Calculated properties

Y₂TiAlN (space group P4/mmm); DFT-r2SCAN; partial DOS of Y 4d states at EF per eV and Y atom: 0.50; partial DOS of Ti 3d states at EF per eV and Ti atom: 0.56; partial DOS of Al 3p states at EF per eV and Al atom: 0.13; partial DOS of N 2p states at EF per eV and N atom: 0.015
Zr₃MnRu₂ (space group P4/mmm); DFT-r2SCAN; partial DOS of Zr 4d states at EF per eV and Zr atom: 0.37; partial DOS of Mn 3d states at EF per eV and Mn atom: 0.68; partial DOS of Ru 4d states at EF per eV and Ru atom: 0.30
HfZrTa2Sn2 (space group I4mm); DFT-r2SCAN; partial DOS of Hf 5d states at EF per eV and Hf atom: 0.55; partial DOS of Zr 4d states at EF per eV and Zr atom: 0.66; partial DOS of Ta 5d states at EF per eV and Ta atom: 0.53; partial DOS of Sn 5s states at EF per eV and Sn atom: 0.004; partial DOS of Sn 5p states at EF per eV and Sn atom: 0.11
Sr₂RhIr (space group Amm2); DFT-r2SCAN; partial DOS of Sr 4d states at EF per eV and Sr atom: 0.22; partial DOS of Rh 4d states at EF per eV and Rh atom: 0.55; partial DOS of Ir 5d states at EF per eV and Ir atom: 0.55
SrNiPdAs₂ (space group I4/mmm); DFT-r2SCAN; partial DOS of Sr 4d states at EF per eV and Sr atom: 0.23; partial DOS of Ni 3d states at EF per eV and Ni atom: 0.64; partial DOS of Pd 4d states at EF per eV and Pd atom: 0.33; partial DOS of As 4s states at EF per eV and As atom: 0.044; partial DOS of As 4p states at EF per eV and As atom: 0.43
PdCu₆Au (space group P6̄m2); DFT-r2SCAN; partial DOS of Pd 4d states at EF per eV and Pd atom: 0.18; partial DOS of Cu 3d states at EF per eV and Cu atom: 0.092; partial DOS of Au 5d states at EF per eV and Au atom: 0.059
Ni₂RhS₄ (space group P1̄); DFT-r2SCAN; partial DOS of Ni 3d states at EF per eV and Ni atom: 0.41; partial DOS of Rh 4d states at EF per eV and Rh atom: 0.29; partial DOS of S 3p states at EF per eV and S atom: 0.21
Cr9FeB6 (space group I4/m); DFT-r2SCAN; partial DOS of Cr 3d states at EF per eV and Cr atom: 0.88; partial DOS of Fe 3d states at EF per eV and Fe atom: 0.69; partial DOS of B 2p states at EF per eV and B atom: 0.083